compound & symmetry & theory & result \\
\hline
ZnIr$_2$Ba$_2$ & Immm & DFT (r2SCAN) & d ln M/d ln V 1.00; bulk modulus 63.1 GPa \\
Fe2Ni5 & C2/c & DFT (r2SCAN) & d ln M/d ln V 0.62; bulk modulus 197 GPa \\
AlFeIr$_2$ & Fm$\bar{3}$m & DFT (r2SCAN) & d ln M/d ln V 0.29 \\
Prussian blue analogue K$_2$NiFeC$_6$N$_6$ & - & DFT (r2SCAN) & d ln M/d ln V -0.24; bulk modulus 64.8 GPa \\
Zn$_5$Rh$_4$Mn & C2/m & DFT (r2SCAN) & d ln M/d ln V 0.45; bulk modulus 170 GPa \\
FeZnAg$_2$O$_4$ & P2/m & r²SCAN+U & d ln M/d ln V 0.18 \\
ZrY$_5$ & Cm & DFT (r2SCAN) & d ln M/d ln V 1.17; bulk modulus 46.0 GPa \\
Al$_4$CuSc$_5$ & P4/mmm & DFT (r2SCAN) & d ln M/d ln V 4.90; bulk modulus 82.1 GPa \\
IrBa$_2$O$_6$ & Fm$\bar{3}$m & DFT (r2SCAN) & d ln M/d ln V 1.39; bulk modulus 63.8 GPa \\
HgTi & P4/mmm & DFT (r2SCAN) & d ln M/d ln V 1.00; bulk modulus 113 GPa \\
Co$_4$TaSc & F$\bar{4}$3m & DFT (r2SCAN) & d ln M/d ln V 1.63; bulk modulus 186 GPa \\
Mn$_5$B$_6$ & Cmmm & DFT (r2SCAN) & d ln M/d ln V 1.24; bulk modulus 237 GPa \\